DFT results

Q: What does MACE-MPA-0 (machine-learned potential) give for Nb₃ZrS₅Te₃ (No. 156) (remark: doubtful: it includes the strain energy of another functional's geometry)?
A: The formation energy is -0.9 eV/atom.

Task: estimate the r2SCAN result for YTa2Fe3 (P4/mmm).
Answer: calculated band gap with spin-orbit coupling 0.00 eV

Q: What does Ziman's formula (on r²SCAN's electron-phonon coupling, with PBEsol's spin-orbit correction) give for magnesium hafnium nitride (MgHf₃N₄) (No. 221) (spin-orbit: if heavy)?
A: The rise of the phonon-limited resistivity with temperature at 300 K in r2SCAN, with any correction for spin-orbit coupling is 0.424 % per K.

Task: estimate the r²SCAN+rVV10 result for Ba3SiS5 (Pnma) (at 300 K).
Answer: frequency below which heat is carried in 100 nm grains (50%) 38 cm-1 and frequency below which heat is carried in 100 nm grains (90%) 100 cm-1

Q: What does r2SCAN give for Mg12In6Al (R-3)?
A: The elastic constant (C11) is 67.5 GPa, the elastic constant (C12) is 30.5 GPa, the elastic constant (C13) is 24.3 GPa, the elastic constant (C33) is 69.9 GPa, the elastic constant (C44) is 4.2 GPa and the elastic constant (C14) is -0.7 GPa.

Task: estimate the r2SCAN result for β-BiF₃.
Answer: elastic constant (C11) 147 GPa, elastic constant (C12) 31.8 GPa, elastic constant (C13) 19.4 GPa, elastic constant (C22) 166 GPa, elastic constant (C23) 45.5 GPa and elastic constant (C33) 107 GPa

Task: estimate the r2SCAN result for ZnSiTeO₆ (No. 163) (at 300 K).
Answer: frequency below which heat is carried in 100 nm grains (50%) 99 cm-1 and frequency below which heat is carried in 100 nm grains (90%) 382 cm-1

Q: What does PBEsol+SOC give for RhPd₂Pt₂ intermetallic (No. 12) (on the lattice of RhNi2Pt2)?
A: The density of states within about 0.2 eV of the Fermi level is 1.521 states/eV per atom.